DFT results

With r²SCAN shifted to the HSE06 gap, we obtain for Cs2TlCa2F7 (space group I4/mmm, #139) a long-wavelength refractive index of 1.58, an electronic dielectric constant of 2.49, a n at 589 nm of 1.59, an optical birefringence (λ → ∞) of 0.001, an optical anisotropy Δn (589 nm) of 0.001 and an Abbe number V_d of 53.